Computed values

crystal	space group	case	functional	remark	theoretical band gap Eg [eV]
K₂OsBr₆	C2/m, no. 12	(110) facet, 17.6 Å slab	HSE06	-	1.36
Be2Ge3O8	Pmn21	-	HSE06	-	3.90
Li4Ge5O12	P-1	-	HSE06	-	5.08
Cs₃Tl₃CdCl₈	R3̄m, no. 166	-	HSE06	-	4.60
CsRbSb₂O₅	P1, no. 1	in the CsRbBi₂O₅ lattice	HSE06	-	4.11
CrNiP2	P63/mmc	-	r²SCAN	-	0.00
IrAuIn₃	P2, no. 3	-	r²SCAN	-	0.00
NbVO5	P21/c	-	r²SCAN	-	2.44
In₂SnS₅	P1, no. 1	-	HSE06	-	2.41
CsCaH₂F	P4/mmm, no. 123	-	r²SCAN	-	3.54
SrCuInS₃	Cmcm, no. 63	-	HSE06	-	1.58
Na₂SnBrI₃	I4mm, no. 107	at 1.5 GPa	r2SCANh	-	1.33
CaAl₂O₄	P2₁/m, no. 11	uniaxial strain ε = +1.2% along [100]	GGA-PBEsol	-	5.11
LaY₃Sb₂Se₂	Pm, no. 6	-1.5% biaxial strain parallel to (100), zero out-of-plane strain	HSE06	-	0.00
YAgTe₂	P3m1, no. 156	-	HSE06	-	1.72
Ca2Ir2GaAl	C2/c	(001) surface, 6.2 Å film	HSE06	-	0.00
Sc₃Se₂S	Immm, no. 71	(100) facet, 5.6 Å slab	GGA-PBEsol	-	0.00
CaDy₂Ta₂WN₆	Pnma, no. 62	-	HSE06	4f levels left out	0.00
TiCu₅	F4̄3m, no. 216	uniaxial strain ε = +1.5% along [110]	HISS	-	0.00
Ca₂LaNbO₆	P2₁/c, no. 14	-	HSE06	-	4.84
PbYbBr₄	P2/m, no. 10	-	r2SCAN+rVV10	-	0.38
TaRuPd₄	F4̄3m, no. 216	-	HISS	-	0.00
TeF6	Pnma	-	DD-r2SCANH with spin-orbit coupling	-	11.41
PuP₂ClO₈	C2/m, no. 12	-	r²SCAN	-	0.00